With r2SCAN with HSE06 band edges, we obtain for a Sn vacancy (VSn) in Ag<sub>2</sub>MgSnS<sub>4</sub> in No. 82 (under the most favorable growth conditions for the defect) a formation energy with Fermi level at valence band top (charge +2) of 1.27 eV, a formation energy with Fermi level at valence band top (charge +1) of 2.83 eV, a formation energy with Fermi level at valence band top (charge -1) of 3.67 eV and a formation energy with Fermi level at valence band top (charge -2) of 5.19 eV.
Calculations on N incorporated on the O sublattice (NO) in Li<sub>6</sub>Ho(BO<sub>3</sub>)<sub>3</sub> in No. 14 (4e (0.35, 0.69, 0.16), under optimal growth conditions for forming this defect) with r2SCAN with HSE06 band edges yield a formation energy with Fermi level at valence band top (charge +1) of 1.99 eV, a formation energy with Fermi level at valence band top (charge 0) of 2.66 eV and a formation energy with Fermi level at valence band top (charge -1) of 5.14 eV.
With r2SCAN+rVV10 with HSE06 band edges, we obtain for substitutional F (FSe) in trigonal elemental selenium (under the most favorable growth conditions for the defect) a formation energy with Fermi level at valence band top (charge +1) of 0.87 eV, a formation energy with Fermi level at valence band top (charge 0) of 1.10 eV and a formation energy with Fermi level at valence band top (charge -1) of 1.89 eV.
Calculations on Al incorporated on the Zn sublattice (AlZn) in ordered Hg<sub>0.25</sub>Zn<sub>0.75</sub>Se in No. 31 (under growth conditions most conducive to the defect, on the 2a site at (0, 0.83, 0.49)) with r2SCAN+rVV10 with HSE06 band edges yield a formation energy with Fermi level at valence band top (charge +1) of -0.87 eV, a formation energy with Fermi level at valence band top (charge 0) of 0.81 eV and a formation energy with Fermi level at valence band top (charge -1) of 3.10 eV.
Calculations on a native O interstitial (O<sub>i</sub>) in tetragonal calcium wolframate (under the most favorable growth conditions for the defect) with r2SCAN with HSE06 band edges (remark: further charges may be stable) yield a formation energy with Fermi level at valence band top (charge +1) of 1.62 eV, a formation energy with Fermi level at valence band top (charge 0) of 2.74 eV, a formation energy with Fermi level at valence band top (charge -1) of 5.48 eV and a formation energy with Fermi level at valence band top (charge -2) of 8.67 eV.
With r2SCAN with HSE06 band edges, we obtain for interstitial Li in R-Nb2O5 in C2/m (in the growth that favours it most) a formation energy with Fermi level at valence band top (charge +1) of -2.56 eV and a formation energy with Fermi level at valence band top (charge 0) of 1.15 eV.
With r2SCAN with HSE06 band edges, we obtain for an O vacancy (VO) in dithorium oxide phosphate in No. 64 (under growth conditions most conducive to the defect, on the 4a site at (0, 0, 0)) a formation energy with Fermi level at valence band top (charge +2) of -4.95 eV, a formation energy with Fermi level at valence band top (charge +1) of -1.41 eV, a formation energy with Fermi level at valence band top (charge 0) of 3.98 eV and a formation energy with Fermi level at valence band top (charge -1) of 10.25 eV.
With r2SCAN with HSE06 band edges, we obtain for interstitial H in CaCuAs in P63/mmc (in the growth that favours it most) a formation energy with Fermi level at valence band top (charge 0) of 0.89 eV and a formation energy with Fermi level at valence band top (charge -1) of 0.90 eV.
With r2SCAN with HSE06 band edges, we obtain for Al incorporated on the Mg sublattice (AlMg) in magnesium orthogermanate in No. 62 (growth environment most conducive to this defect, lattice site 4c (0.22, 0.25, 0.49)) (remark: further charges may be stable) a formation energy with Fermi level at valence band top (charge +1) of -2.81 eV and a formation energy with Fermi level at valence band top (charge -1) of 7.66 eV.
With r2SCAN+rVV10 with HSE06 band edges, we obtain for Si vacancy in InSiTe3 in C2/m (in the growth that favours it most) (remark: further charges may be stable) a formation energy with Fermi level at valence band top (charge +2) of 0.03 eV, a formation energy with Fermi level at valence band top (charge 0) of 1.31 eV, a formation energy with Fermi level at valence band top (charge -1) of 2.78 eV and a formation energy with Fermi level at valence band top (charge -2) of 3.17 eV.
With r2SCAN+rVV10 with HSE06 band edges, we obtain for antisite As on the Al sublattice (AsAl) in ordered In<sub>0.75</sub>Al<sub>0.25</sub>As in No. 215 (under the most favorable growth conditions for the defect) a formation energy with Fermi level at valence band top (charge +2) of 0.40 eV, a formation energy with Fermi level at valence band top (charge +1) of 0.74 eV, a formation energy with Fermi level at valence band top (charge 0) of 1.47 eV and a formation energy with Fermi level at valence band top (charge -1) of 3.21 eV.
Calculations on Bi vacancy in Ba2BiSbO6 in R-3 (in the growth that favours it most) with r2SCAN with HSE06 band edges (remark: further charges may be stable) yield a formation energy with Fermi level at valence band top (charge -1) of 2.67 eV and a formation energy with Fermi level at valence band top (charge -3) of 3.81 eV.
With r2SCAN with HSE06 band edges, we obtain for Sc vacancy in ScGa3N4 in Cm (in the growth that favours it most) (remark: further charges may be stable) a formation energy with Fermi level at valence band top (charge -3) of 12.57 eV.
With r2SCAN with HSE06 band edges, we obtain for the Mo interstitial (Mo<sub>i</sub>) in sinoite (disilicon dinitride oxide) (under the most favorable growth conditions for the defect) (remark: further charges may be stable) a formation energy with Fermi level at valence band top (charge -2) of 16.31 eV, a formation energy with Fermi level at valence band top (charge -3) of 21.88 eV and a formation energy with Fermi level at valence band top (charge -4) of 28.54 eV.
With r2SCAN+rVV10 with HSE06 band edges, we obtain for a Dy vacancy (VDy) in KDyS<sub>2</sub> in No. 166 (under the most favorable growth conditions for the defect) (remark: further charges may be stable) a formation energy with Fermi level at valence band top (charge -3) of 7.47 eV.
With r2SCAN with HSE06 band edges, we obtain for O vacancy in Ba4SrSn5O15 in R-3m (site 9e at 0.5 0 0, in the growth that favours it most) (remark: further charges may be stable; The perfect crystal gains by a distortion that a defect or a carrier set off in another calculation, so it is probably unstable at 0 K, and these numbers are for the undistorted form) a formation energy with Fermi level at valence band top (charge +2) of -3.85 eV, a formation energy with Fermi level at valence band top (charge +1) of -1.36 eV and a formation energy with Fermi level at valence band top (charge 0) of 1.23 eV.
With r2SCAN with HSE06 band edges, we obtain for C on N's site in Cs2Pd(N3)4 in P21/c (site 4e at 0.29 0.63 0.39, in equilibrium with the phases into which the crystal would decompose) (remark: further charges may be stable) a formation energy with Fermi level at valence band top (charge 0) of 1.49 eV and a formation energy with Fermi level at valence band top (charge -1) of 3.19 eV.
With r2SCAN with HSE06 band edges, we obtain for Al incorporated on the Mg sublattice (AlMg) in Ag<sub>2</sub>MgGeO<sub>4</sub> in No. 82 (atomic chemical potentials pinned by the products of host decomposition) (remark: further charges may be stable) a formation energy with Fermi level at valence band top (charge +1) of -1.04 eV and a formation energy with Fermi level at valence band top (charge 0) of 0.89 eV.
Calculations on the H interstitial (H<sub>i</sub>) in Ga<sub>5</sub>As<sub>3</sub>Se<sub>3</sub> in No. 25 (under the most favorable growth conditions for the defect) with r2SCAN+rVV10 with HSE06 band edges yield a formation energy with Fermi level at valence band top (charge +1) of 0.22 eV and a formation energy with Fermi level at valence band top (charge -1) of 2.88 eV.
With r2SCAN+rVV10 with HSE06 band edges, we obtain for a Cu vacancy (VCu) in BiCuO<sub>2</sub> in No. 11 (under the most favorable growth conditions for the defect) a formation energy with Fermi level at valence band top (charge +1) of 2.46 eV, a formation energy with Fermi level at valence band top (charge 0) of 1.82 eV and a formation energy with Fermi level at valence band top (charge -1) of 1.87 eV.
With r2SCAN+rVV10 with HSE06 band edges, we obtain for S incorporated on the O sublattice (SO) in dilithium naphthalenedicarboxylate in No. 14 (4e site (0.08, 0.04, 0.69), in equilibrium with the decomposition products of the host) a formation energy with Fermi level at valence band top (charge +1) of 1.36 eV and a formation energy with Fermi level at valence band top (charge 0) of 1.02 eV.
With r2SCAN with HSE06 band edges, we obtain for an O vacancy (VO) in Y<sub>2</sub>MoO<sub>3</sub>(SeO<sub>3</sub>)<sub>3</sub> in No. 2 (2i site at (0.04, 0.19, 0.39), under the growth conditions most favorable for the defect) (remark: further charges may be stable) a formation energy with Fermi level at valence band top (charge +2) of -1.94 eV, a formation energy with Fermi level at valence band top (charge +1) of -0.23 eV and a formation energy with Fermi level at valence band top (charge 0) of 1.90 eV.
Calculations on Al incorporated on the Zn sublattice (AlZn) in ordered Cd<sub>0.2</sub>Zn<sub>0.8</sub>Se in No. 160 (under growth conditions most conducive to the defect, on the 3a site at (0, 0, 0.2)) with r2SCAN with HSE06 band edges yield a formation energy with Fermi level at valence band top (charge +1) of -1.17 eV and a formation energy with Fermi level at valence band top (charge 0) of 0.71 eV.
Calculations on antisite Sb on the Sn sublattice (SbSn) in BiSnSbO<sub>6</sub> in No. 149 (under the most favorable growth conditions for the defect) with r2SCAN with HSE06 band edges yield a formation energy with Fermi level at valence band top (charge +1) of -2.23 eV and a formation energy with Fermi level at valence band top (charge -1) of 3.83 eV.